Simulation summary

| crystal | symmetry | method | isochoric specific heat at 298 K [J/(g K)] |
|---|---|---|---|
| monoclinic Ga2Si2O7 | P2_1/c, no. 14 | r2SCAN | 0.582 |
| orthorhombic BaTb2O4 | Pnma, no. 62 | r2SCAN | 0.288 |
| K3BP2 | C2/c | r2SCAN+rVV10 | 0.695 |
| Fe2SeS3 | Pm | r2SCAN | 0.439 |
| Sr2Ti4O9F2 | C2/m | r2SCAN | 0.601 |
| rhombohedral NH4(HF)3F | R3c, no. 161 | r2SCAN+rVV10 | 1.50 |
| orthorhombic Rb2NaCoF6 | Immm, no. 71 | r2SCAN+U | 0.607 |
| LaSeCl | Pnma | r2SCAN+rVV10 | 0.282 |
| orthorhombic Ba2YScS5 | Cmc2_1, no. 36 | r2SCAN+rVV10 | 0.366 |
| tetragonal SrMg14NiO16 | P4/mmm, no. 123 | r2SCAN+U | 0.825 |
| mullite-type LaMn2O5 | - | r2SCAN+U | 0.459 |
| hexagonal Co3Ru | P-6m2, no. 187 | r2SCAN | 0.334 |
| orthorhombic BaZnO2 | Cmcm, no. 63 | r2SCAN | 0.369 |
| cubic Ag3Sn2Si3P6 | I-43m, no. 217 | r2SCAN | 0.367 |
| orthorhombic Sr2YCu2GaO7 | Ima2, no. 46 | r2SCAN | 0.465 |
| monoclinic La2Zr2O7 | C2/m, no. 12 | r2SCAN | 0.387 |
| cubic IrF3 | Fd-3m, no. 227 | r2SCAN | 0.318 |
| orthorhombic CdVO3 | Pnma, no. 62 | r2SCAN+U | 0.452 |
| rhombohedral Sr3CdPtO6 | R-3c, no. 167 | r2SCAN | 0.344 |
| SrThP2S8 | P42/mbc | r2SCAN+rVV10 | 0.404 |
| hexagonal LiMnBO3 | P-6, no. 174 | r2SCAN+U | 0.815 |